{"formula": "defect chalcopyrite CdGa2S4", "sg": "I-4", "case": "at 300 K", "xc": "r2SCAN", "lattice thermal conductivity along the a axis within a single 100 nm grain [W/(m K)]": 3.3, "lattice thermal conductivity along the b axis within a single 100 nm grain [W/(m K)]": 3.3, "single-grain lattice thermal conductivity κ_l (c axis, 100 nm grain) [W/(m K)]": 3.4}
{"formula": "VHf2NbC4", "sg": "Pmmm, no. 47", "xc": "PBEsol+DMFT", "calculated energy gap [eV]": 0.00}
{"formula": "TlInO2", "sg": "R-3m, no. 166", "xc": "r²SCAN+rVV10", "E_form [eV/atom]": -1.40}
{"formula": "NaFe3Al6Si6O21(BO3)3F", "sg": "R3m", "xc": "HSE06", "calculated smallest direct gap [eV]": 3.96}
{"formula": "Sr2Ca3Zn2", "sg": "C2/m", "xc": "r2SCAN", "ρ_calc [g/cc]": 2.77}
{"formula": "La5GaTi4O17", "sg": "Pnnm, no. 58", "xc": "r²SCAN with independent particles and HSE06's gap, at long wavelengths", "long-wavelength birefringence in the independent-particle approximation": 0.031, "n(0) (IPA)": 2.17}
{"formula": "Mg10Si3O14F4", "sg": "Pnnm, no. 58", "xc": "r2SCAN", "rms vibrational amplitude of O in the a direction at 298 K [Å]": 0.066, "rms vibrational amplitude of O in the b direction at 298 K [Å]": 0.066, "298 K rms displacement ⟨u_c²⟩^(1/2) of oxygen atoms [Å]": 0.065, "rms vibrational amplitude of F in the a direction at 298 K [Å]": 0.080, "rms vibrational amplitude of F in the b direction at 298 K [Å]": 0.085, "298 K rms displacement ⟨u_c²⟩^(1/2) of fluorine atoms [Å]": 0.081}
{"formula": "SrPuGe", "sg": "P4/nmm, no. 129", "xc": "r2SCAN", "absolute value of the nuclear quadrupole coupling constant of germanium [MHz]": 1.50, "highest Ge NQR frequency [MHz]": 0.249}
{"formula": "Li14Cd2O9", "sg": "P-3, no. 147", "xc": "r2SCAN", "E_form [eV/atom]": -1.78}
{"formula": "CrV2Te4", "sg": "Cm, no. 8", "xc": "r2SCAN", "44 component of the elastic stiffness tensor in Voigt notation [GPa]": 40.6, "55 component of the elastic stiffness tensor in Voigt notation [GPa]": 32.4, "66 component of the elastic stiffness tensor in Voigt notation [GPa]": 36.4, "15 component of the elastic stiffness tensor in Voigt notation [GPa]": -7.9, "25 component of the elastic stiffness tensor in Voigt notation [GPa]": 7.1, "35 component of the elastic stiffness tensor in Voigt notation [GPa]": 9.1}
{"formula": "C14H15ClN2", "sg": "P21, no. 4", "xc": "r²SCAN+rVV10", "m_e* along b [m0]": 4.4, "effective mass of electrons along the crystallographic c axis [m0]": 28}
{"formula": "Y3RhAu2In3", "sg": "P-62m, no. 189", "xc": "r2SCAN", "rigidity modulus [GPa]": 41.1, "elastic modulus [GPa]": 108, "Poisson coefficient": 0.32, "ρ_calc [g/cc]": 9.20, "incompressibility K [GPa]": 97.1, "universal anisotropy factor A_U": 0.75}